Calculated properties

Q: What does r²SCAN give for the (10-10) surface of Mn5FeGe3 (P63/mcm)?
A: The E_surf is 1.07 J/m2.

Task: estimate the PBEsol result for the (100) surface of AgZnVO4 (I-4) (5.1 Å film).
Answer: E_surf 0.47 J/m2

Task: estimate the PBEsol result for an Au3TlS2(01-12) slab (P-3m1, No. 164).
Answer: E_surf 0.17 J/m2

Task: estimate the r²SCAN result for a Sn7Rh3(321) slab (Im-3m, No. 229).
Answer: E_surf 0.73 J/m2

Task: estimate the r²SCAN result for a Rh3La3Sb4(321) slab (I-43d, No. 220).
Answer: E_surf 0.90 J/m2

Task: estimate the r²SCAN result for a GaInTe5(310) slab (I-4, No. 82).
Answer: E_surf 0.24 J/m2

Task: estimate the optPBE-vdW result for a TlY2CsSe4(11-20) slab (P-6m2, No. 187) (8.3 Å thick film) (remark: doubtful: it includes the strain energy of another functional's geometry).
Answer: E_surf 0.58 J/m2

Task: estimate the r²SCAN result for the (010) surface of YSnI5 (C2/m).
Answer: E_surf 0.09 J/m2

Q: What does r²SCAN give for a Mn2Nd2O7(110) slab (Fd-3m, No. 227) (remark: may be polar)?
A: The E_surf is 1.19 J/m2.

Task: estimate the r²SCAN+SOC result for the (100) surface of TiGeO4 (I-4m2) (5.6 Å film) (remark: doubtful: it includes the strain energy of another functional's geometry).
Answer: E_surf 0.85 J/m2

Q: What does r²SCAN give for a MnP-type cobalt monophosphide(210) slab?
A: The E_surf is 1.21 J/m2.

Q: What does r²SCAN give for the (110) facet of lithium gallate (LiGaO2) (Pna21, No. 33) (terminated by LiO over Li)?
A: The E_surf is 1.69 J/m2.

Q: What does r²SCAN give for a Zn2CuNi(101) slab (Pmmn, No. 59) (spin polarization neglected)?
A: The E_surf is 1.53 J/m2.

Task: estimate the r²SCAN result for an IrFe4(312) slab (I4/m, No. 87).
Answer: E_surf 2.70 J/m2

Q: What does r²SCAN give for the (001) surface of PbCdUO6 (Pmma)?
A: The E_surf is 0.40 J/m2.

Task: estimate the r²SCAN result for the (100) surface of Al2AsP (P-4m2).
Answer: E_surf 0.94 J/m2

Task: estimate the r²SCAN result for the (210) facet of scandium monocarbide (ScC) (Pnma, No. 62) (terminated by C over Sc).
Answer: E_surf 1.69 J/m2

Q: What does r²SCAN+SOC give for a Zn2AgBa(11-20) slab (R3m, No. 160) (9.0 Å thick film)?
A: The E_surf is 0.70 J/m2.

Task: estimate the HSE06 result for an ordered GeS0.5Te0.5(010) slab (P21/m, No. 11) (6.0 Å thick film).
Answer: E_surf 0.26 J/m2

Task: estimate the r²SCAN result for a NiFeY3(10-1) slab (C2/m, No. 12).
Answer: E_surf 0.92 J/m2

Q: What does r²SCAN give for a Cr2V3B6(111) slab (Cmmm, No. 65) (spin polarization neglected)?
A: The E_surf is 3.01 J/m2.

Q: What does r²SCAN give for an ordered Tl3Mg0.125Zn0.875Cl5(112) slab (I-4m2, No. 119)?
A: The E_surf is 0.15 J/m2.

Task: estimate the r²SCAN result for a B6Se(0001) slab (R-3m, No. 166).
Answer: E_surf 1.70 J/m2

Q: What does r²SCAN give for a ZnLa2O4(111) slab (C2/m, No. 12) (terminated by Zn over O)?
A: The E_surf is 0.55 J/m2.